When orthorhombic IrRuFeW (Pmmm) is calculated with r2SCAN, the DOS(E$_{F}$) (with SOC) is 0.63 per eV per atom and the cohesion energy calculated with SO coupling is 6.24 eV atom⁻¹.
We ran r2SCAN on rhombohedral Hf$_{3}$N$_{2}$ (R3m) and found that its DOS(E$_{F}$) (with SOC) is 0.47 per eV per atom and its cohesion energy calculated with SO coupling is 7.03 eV atom⁻¹.
We ran r2SCAN on BaAuAl2Si (I4mm) and found that its DOS(E$_{F}$) (with SOC) is 0.30 per eV per atom.
We ran r2SCAN on tetragonal HfScGe (P4/nmm) and found that its DOS(E$_{F}$) (with SOC) is 0.55 per eV per atom.